Calculated properties

## BaCe2FeS5 in No. 140
r²SCAN results
magnetisation μ0M: 0.33 T